[r2SCAN meta-GGA] La₃LiGeS₇ in No. 173: EFG asymmetry parameter η at the Ge site = 0.00, magnitude of the Ge quadrupole coupling constant = 11.5 MHz, position of the highest-frequency peak in the germanium NQR spectrum = 1.91 MHz